Computed values

formula	symmetry	theory	remark	result
CoPt2Ni	Pmmm	DFT-LDA	-	magnetic moment 3.00 μB per formula unit
calcium fluoroberyllate	I4₁/a	r²SCAN	-	magnetic moment 0.00 μB per formula unit
PbFeBa₂F₆	P4/mmm	GGA-PBEsol	another spin order may be lower	total spin moment per formula unit 2.54 μB
AgNi₃C	Pm3̄m	GGA-PBEsol	another spin order may be lower	net magnetic moment 0.60 μB per formula unit
CsInUTe3	P21/m	r2SCAN+rVV10	-	total spin moment 2.50 μB/formula unit
Ga(HF2)F2	Cc	r2SCAN+rVV10	-	total magnetic moment 0.00 μB/formula unit
MnCaSiO₅	C2/c	r2SCAN+U	-	net moment 0.00 μB/formula unit
HFeO₂	P1	MN15	-	total magnetic moment per formula unit 0.00 μB
AlNiCoNb	P4mm	GGA-PBEsol	-	magnetic moment 0.00 μB per formula unit
TaTi₂Te₆	P3̄1m	r2SCAN+rVV10	-	magnetic moment per formula unit 0.00 μB
CuSnAsTe	R3m	r2SCAN+rVV10	-	magnetic moment 0.00 μB per formula unit
C₂S₄F₂	P1̄	r2SCAN+D4	-	M_tot per f.u. 0.00 Bohr magnetons